Compound  Space group  Theory  Remark  Result
SrCa₂Te₃  Immm  r2SCAN+rVV10  -  elastic stiffness C11 72.3 GPa; elastic stiffness C12 12.9 GPa; elastic stiffness C13 34.2 GPa; elastic stiffness C22 93.0 GPa; elastic stiffness C23 12.8 GPa; elastic stiffness C33 72.7 GPa
TaNb2VSe8  R3m  r2SCAN+rVV10  -  elastic stiffness C11 151 GPa; elastic stiffness C12 49.4 GPa; elastic stiffness C13 10.9 GPa; elastic stiffness C33 46.2 GPa; elastic stiffness C44 12.7 GPa; elastic stiffness C14 3.0 GPa
La₃Ga₄Sn₂  C2/m  r2SCAN meta-GGA  -  elastic stiffness C46 -3.6 GPa
LaPd₅Si₂  Immm  r2SCAN meta-GGA  -  elastic stiffness C44 34.2 GPa; elastic stiffness C55 74.4 GPa; elastic stiffness C66 55.1 GPa
C₁₂H₈O₄  P1̄  r2SCAN+rVV10  -  elastic stiffness C44 48.2 GPa; elastic stiffness C55 12.7 GPa; elastic stiffness C66 11.2 GPa; elastic stiffness C14 -4.0 GPa; elastic stiffness C15 1.9 GPa; elastic stiffness C16 -0.8 GPa
K₂CoP₄O₁₂  Cc  r2SCAN+U  -  elastic stiffness C11 106 GPa; elastic stiffness C12 25.6 GPa; elastic stiffness C13 27.6 GPa; elastic stiffness C22 63.8 GPa; elastic stiffness C23 16.3 GPa; elastic stiffness C33 65.5 GPa
CoNiCuGe2  Pmma  r2SCAN meta-GGA  -  elastic stiffness C44 79.8 GPa; elastic stiffness C55 57.0 GPa; elastic stiffness C66 91.3 GPa
BaZnAl  Cmcm  r2SCAN+rVV10  elastically unstable  elastic stiffness C11 69.1 GPa; elastic stiffness C12 3.6 GPa; elastic stiffness C13 -6.5 GPa; elastic stiffness C22 15.9 GPa; elastic stiffness C23 10.2 GPa; elastic stiffness C33 72.8 GPa
Ba2CaSnSe4  P2/m  r2SCAN+rVV10  -  elastic stiffness C46 14.1 GPa
MgHgSn₂As₄  I4̄  r2SCAN+rVV10  -  elastic stiffness C16 1.1 GPa
perovskite YTiO₃  Pnma  r2SCAN+U  -  elastic stiffness C44 70.7 GPa; elastic stiffness C55 76.2 GPa; elastic stiffness C66 94.7 GPa
VOF₃  P2₁/c  r2SCAN+rVV10  -  elastic stiffness C44 19.1 GPa; elastic stiffness C55 20.6 GPa; elastic stiffness C66 13.1 GPa; elastic stiffness C15 1.1 GPa; elastic stiffness C25 -1.2 GPa; elastic stiffness C35 -9.7 GPa
OsAl  Pm3̄m  r2SCAN meta-GGA  -  elastic stiffness C11 387 GPa; elastic stiffness C12 192 GPa; elastic stiffness C44 164 GPa
C₈H₁₀N₄NiO₆S₂  P1̄  r2SCAN+rVV10  -  elastic stiffness C24 -14.3 GPa; elastic stiffness C25 3.5 GPa; elastic stiffness C26 -9.5 GPa; elastic stiffness C34 -15.3 GPa; elastic stiffness C35 -9.0 GPa; elastic stiffness C36 0.9 GPa
Ca₂PdN  Cmcm  r2SCAN meta-GGA  -  elastic stiffness C44 18.0 GPa; elastic stiffness C55 29.1 GPa; elastic stiffness C66 33.7 GPa
Y₃Mg₃PdSi₂  P6̄2m  r2SCAN meta-GGA  -  elastic stiffness C11 135 GPa; elastic stiffness C12 35.1 GPa; elastic stiffness C13 56.9 GPa; elastic stiffness C33 126 GPa; elastic stiffness C44 72.6 GPa